Simulation summary

1. YMn2PN (space group Cmcm): DFT (LDA) (remark: other calculations of this phase find no net moment) net magnetic moment 3.84 μB/formula unit